## rhombohedral LaAuO2 [R-3m], temperature: 300
Boltzmann equation in PET-MAD (on a structure that the potential relaxed and DFT didn't) results
free path beyond which half of the heat is carried at 300 K by the Boltzmann equation in a learned potential: 51.8 nm